r²SCAN run on Ga2RbCsAs2O7 (space group Imm2) finished: splitting of the top two valence bands = 0.33 eV
r²SCAN run on TlSeO3 (space group P21/c) finished: splitting of the top two valence bands = 0.36 eV
r²SCAN run on KH2PO3S (space group Cm) finished: splitting of the top two valence bands = 0.00 eV
r2SCAN+rVV10 run on Ca7SeCl12 (space group R-3) finished: splitting of the top two valence bands = 0.00 eV
r2SCAN+rVV10 run on N2SeS2O2 (space group C2/c) finished: splitting of the top two valence bands = 0.92 eV
r²SCAN run on Tb2SmLi3S6 (space group C2/m) finished: splitting of the top two valence bands = 0.10 eV
r2SCAN+rVV10 run on C19H15NO5 (space group P-1) finished: splitting of the top two valence bands = 0.00 eV
r²SCAN run on V5CdRb4O15Cl (space group P4) finished: splitting of the top two valence bands = 0.02 eV
r²SCAN run on ZrCuSiAs-type LaZnAsO (space group P4/nmm) finished: splitting of the top two valence bands = 0.00 eV
r²SCAN run on Zn4RbAs3 (space group R-3m) finished: splitting of the top two valence bands = 0.00 eV
r2SCAN+rVV10 run on ZrBr4 (space group C2/c) finished: splitting of the top two valence bands = 0.04 eV
r²SCAN run on Na6(PO4)2·H2O (space group C2/c) finished: splitting of the top two valence bands = 0.00 eV
r2SCAN+rVV10 run on BeCd3Te4 (space group I-42m) finished: splitting of the top two valence bands = 0.00 eV
r²SCAN run on Al2CS (space group P-4m2) finished: splitting of the top two valence bands = 0.18 eV
r²SCAN run on CsPbF5 (space group Imma) finished: splitting of the top two valence bands = 0.00 eV
r2SCAN+rVV10 run on RbCsSiTe2Se (space group C2/m) finished: splitting of the top two valence bands = 0.00 eV
r2SCAN+rVV10 run on InHg2RbS4 (space group I222) finished: splitting of the top two valence bands = 0.13 eV
r²SCAN run on BaSiO3 (space group P-1) finished: splitting of the top two valence bands = 0.05 eV
r²SCAN run on In5Y3S12 (space group P2_1/m) finished: splitting of the top two valence bands = 0.02 eV
r2SCAN+rVV10 run on C22H18Cl2N2Pd (space group P-1) finished: splitting of the top two valence bands = 0.00 eV
r²SCAN run on Bi2S3O12 (space group P2_1/c) finished: splitting of the top two valence bands = 0.00 eV
r²SCAN run on Pd2CaNa2O6 (space group C2/m) finished: splitting of the top two valence bands = 0.44 eV
r2SCAN+rVV10 run on SnSr3Br8 (space group C222) finished: splitting of the top two valence bands = 1.15 eV
r2SCAN+rVV10 run on ordered Rb0.5K0.5Au2As (space group I-4) finished: splitting of the top two valence bands = 0.00 eV